Simulation summary

DFT (r2SCAN) gives KCO2N3 (P2_1/c, #14) an elastic tensor component C46 of 1.7 GPa. DFT (r2SCAN) gives defect chalcopyrite Ga2ZnS4 an αe of 0.606, an Eb (electron polaron) of 24 meV, an electron-polaron mass m_pol of 0.28 m₀, a hole Fröhlich coupling constant of 1.27 and a hole polaron stabilization energy of 52 meV.